DFT results

Au6Cu5Rh [No. 71]
functional: r²SCAN
volume of the unit cell: 353.8 Å³
number of formula units Z: 2

TiZrSr2O6 [No. 225]
functional: GGA-PBEsol
volume of the unit cell (40 atoms): 516.6 Å³
volume per atom: 12.92 Å³

In3Y3Ca2Te8 [No. 166]
functional: r²SCAN
volume of the unit cell (hexagonal axes): 1617 Å³
number of formula units Z: 3

In3BP4 [No. 215]
functional: GGA-PBEsol
volume of the unit cell: 169.4 Å³
number of formula units Z: 1

PdCuO3 [No. 65]
functional: r²SCAN
volume of the unit cell: 211.6 Å³
number of formula units Z: 4

ordered Ta1.5Nb0.5Mn [No. 42]
functional: r²SCAN
volume of the unit cell: 380.1 Å³
number of atoms in the cell: 24
volume per atom: 15.84 Å³

InHgCuTe3 [No. 9]
functional: HSE06+D3
volume of the unit cell (Z = 4): 728.4 Å³
volume per atom: 30.35 Å³

NiFeSb [No. 189]
functional: MACE-MPA-0 (machine-learned potential)
remark: not the ground state
volume of the unit cell (9 atoms): 137.2 Å³

TaLaSr2O6 [No. 148]
functional: AM05
volume of the unit cell (hexagonal axes): 454.9 Å³
number of atoms in the cell: 30

FeMg3Na3Ge4 [No. 186]
functional: GGA-PBE
volume of the unit cell: 481.4 Å³
number of atoms in the cell: 22
volume per atom: 21.88 Å³

Cu2Co [No. 139]
functional: GGA-PBEsol
volume of the unit cell: 66.23 Å³
number of formula units Z: 2
volume per atom: 11.04 Å³

PdZr2Hf [No. 123]
functional: r²SCAN
volume of the unit cell: 81.76 Å³
number of formula units Z: 1
volume per atom: 20.44 Å³

Nb2PdTe6 [No. 12]
functional: rVV10
volume of the unit cell (Z = 2): 508.2 Å³

Pb2NiZnY [No. 119]
functional: HSE
volume of the unit cell (10 atoms): 221.6 Å³
volume per atom: 22.16 Å³

GeSi5 [No. 164]
functional: GGA-PBEsol
volume of the unit cell (Z = 2): 245.7 Å³
volume per atom: 20.48 Å³

Al5CuPdBa [No. 99]
functional: r²SCAN
volume of the unit cell: 159.4 Å³
number of formula units Z: 1

In3Te2 [No. 166]
functional: r²SCAN+rVV10
volume of the unit cell (hexagonal axes, Z = 3): 451.9 Å³

AlCuNiHf [No. 44]
functional: MACE-MPA-0 (machine-learned potential)
volume of the unit cell: 115.8 Å³
number of formula units Z: 2
volume per atom: 14.48 Å³

B20 MnSi [No. 198]
functional: PBE0
volume of the unit cell: 105.1 Å³
number of formula units Z: 4

Mo5Ti [No. 123]
functional: BLYP
volume of the unit cell: 98.70 Å³
number of atoms in the cell: 6
volume per atom: 16.45 Å³

Co2Fe3 [No. 69]
functional: EAM (force field)
volume of the unit cell (20 atoms): 229.0 Å³

HfZrS4 [P21/m]
functional: GGA-PBE
volume of the unit cell: 244.6 Å³
number of formula units Z: 2

Pd2LiH [No. 227]
functional: MACE-MPA-0 (machine-learned potential)
volume of the unit cell: 499.5 Å³
number of formula units Z: 8

GeOsS [No. 31]
functional: r²SCAN
volume of the unit cell (Z = 2): 95.94 Å³

B2AlN3 [No. 119]
functional: LDA
volume of the unit cell: 85.08 Å³
number of formula units Z: 2

ErCl3 [C2/m]
functional: HSE06+D3
volume of the unit cell: 456.6 Å³
number of formula units Z: 4

monoclinic Cu2SiS3
functional: MACE-MPA-0 (machine-learned potential)
volume of the unit cell (24 atoms): 426.4 Å³

AlO4N [No. 82]
functional: r²SCAN+rVV10
volume of the unit cell: 525.6 Å³
number of atoms in the cell: 48
volume per atom: 10.95 Å³

Mn4Li2KRbAs4 [No. 8]
functional: r²SCAN
volume of the unit cell (24 atoms): 563.8 Å³

GaScZnSeS2Te [No. 1]
functional: MACE-MPA-0+D3(BJ) (machine-learned potential)
volume of the unit cell (7 atoms): 177.0 Å³

InSc3YN5 [No. 8]
functional: GGA-PBEsol
volume of the unit cell: 242.1 Å³
number of formula units Z: 2

TiCaGeO5 [No. 15]
functional: r²SCAN
volume of the unit cell (Z = 4): 387.5 Å³